Compound, Space group, Theory, Remark, Total spin moment per formula unit [μB]
Tl4CaO3, #160, r²SCAN+rVV10, -, 0.00
Co4Al3Ge, #123, HSE06, another spin order may be lower, 2.55
La3AuN, Pnma, r2SCAN, -, 0.00
Th2AsI2, R-3m, rev-vdW-DF2, -, 0.00